Simulation summary

| Compound | Space group | Method | Result |
|---|---|---|---|
| Li₄AuBr₅ (lithium gold bromide) | R3m, No. 160 | vdW-DF-cx | unit-cell volume (hexagonal axes) 799.9 Å³; number of atoms in the cell 30 |
| PbSSnTe | R3m, No. 160 | MACE-MPA-0 (machine-learned potential) | unit-cell volume (hexagonal axes) 407.3 Å³; number of atoms in the cell 12; volume per atom 33.94 Å³ |
| Ta₂As (tantalum arsenide) | Pnnm, No. 58 | r²SCAN+rVV10 | unit-cell volume (36 atoms) 606.2 Å³ |
| Ca3TeSeS | P3m1 | r²SCAN+rVV10 | unit-cell volume (6 atoms) 160.0 Å³ |
| TlGd4Al3Ta2O16 | P21/c | r²SCAN+rVV10 | unit-cell volume 621.9 Å³; number of formula units Z 2; volume per atom 11.96 Å³ |
| BAl3P2Sb2 | Cm | BEEF-vdW | unit-cell volume 360.8 Å³; number of atoms in the cell 16 |
| ZnSe | Cm | DFT-PBEsol | unit-cell volume 268.4 Å³; number of formula units Z 6 |
| Al₂NP | R3m, No. 160 | DFT (LDA) | unit-cell volume (hexagonal axes, 12 atoms) 175.1 Å³ |
| ordered Mg₀.₂Cd₀.₄Hg₀.₄S | R3m, No. 160 | PET-OMat-S+D3(BJ) (machine-learned potential) | unit-cell volume (hexagonal axes) 746.1 Å³; number of atoms in the cell 30 |
| intermetallic TiCu | P4/nmm, No. 129 | DFT-PBEsol | unit-cell volume (12 atoms) 167.9 Å³ |
| Hg2Zn5S4Se3 | R3m | DFT-PBEsol | unit-cell volume (hexagonal axes) 935.2 Å³; number of atoms in the cell 42 |
| CsRbAs₃ (cesium rubidium arsenide) | Fmmm, No. 69 | r²SCAN+D4 | unit-cell volume 1505 Å³; number of atoms in the cell 40; volume per atom 37.62 Å³ |
| Ga₂InN₇Sc₂Y₂ | Imm2, No. 44 | DFT (r2SCAN) | unit-cell volume 336.1 Å³; number of formula units Z 2 |
| intermetallic Ag₂Cd₂InGa | Pm, No. 6 | PET-OMAD-S (machine-learned potential) | unit-cell volume 115.8 Å³; number of formula units Z 1 |
| KAg₂F₆ (potassium silver fluoride) | Aea2, No. 41 | DFT (r2SCAN) | unit-cell volume (36 atoms) 550.4 Å³ |
| HfNi6Ge3Si3 | P-6m2 | PET-MAD-S 1.6 (machine-learned potential) | unit-cell volume 163.5 Å³; number of formula units Z 1; volume per atom 12.57 Å³ |
| Sn6Si5Ge | Cm | r²SCAN+D3(BJ) | unit-cell volume (Z = 2) 645.9 Å³; volume per atom 26.91 Å³ |
| Br₂CdGeO₂Sn | Cm, No. 8 | rVV10 | unit-cell volume 311.5 Å³; number of atoms in the cell 14; volume per atom 22.25 Å³ |
| AuC₃HgKN₃ | C2/m, No. 12 | r²SCAN+rVV10 | unit-cell volume (Z = 4) 668.5 Å³ |
| Mg6AgAl2 | P-62m | DFT (r2SCAN) | unit-cell volume 180.5 Å³; number of atoms in the cell 9 |
| TaW2Mo | Imm2 | MACE-MPA-0 (machine-learned potential) | unit-cell volume (8 atoms) 131.2 Å³ |
| HfWO₅ (hafnium tungsten oxide) | Pmc2₁, No. 26 | DFT-PBE | unit-cell volume 275.1 Å³; number of formula units Z 2 |
| SrCa₂SnS₄ (strontium calcium tin sulfide) | P2/m, No. 10 | DFT-PBEsol | unit-cell volume (Z = 1) 191.7 Å³; volume per atom 23.96 Å³ |
| intermetallic Ba₃Mg₂In₂ | Pbcm, No. 57 | DFT (r2SCAN) | unit-cell volume 1052 Å³; number of atoms in the cell 28 |
| RbAlSiO4 | P63 | MACE-MPA-0 (machine-learned potential) | unit-cell volume (14 atoms) 219.9 Å³ |
| Y2Ni2In | Cmmm | r²SCAN+rVV10 | unit-cell volume (Z = 2) 200.7 Å³ |
| LiKMoSe4 | I-4 | DFT-PBEsol | unit-cell volume (Z = 2) 516.3 Å³; volume per atom 36.88 Å³ |
| CSi₆Sn | Cm, No. 8 | DFT-PBEsol | unit-cell volume 293.5 Å³; number of formula units Z 2 |
| intermetallic Mg₂HgZn₃ | P6₃/mmc, No. 194 | DFT (r2SCAN) | unit-cell volume (Z = 2) 208.9 Å³; volume per atom 17.41 Å³ |
| CuIn₃Sb₂Te₂ | P4̄m2, No. 115 | DFT (r2SCAN) | unit-cell volume 262.3 Å³; number of atoms in the cell 8 |
| intermetallic CoPdNi | Imm2, No. 44 | DFT-PBEsol | unit-cell volume (Z = 2) 71.49 Å³; volume per atom 11.92 Å³ |
| HfTaTi₂O₈ (hafnium tantalum titanium oxide) | C2/m, No. 12 | PET-OMat-S (machine-learned potential) | unit-cell volume 278.1 Å³; number of formula units Z 2 |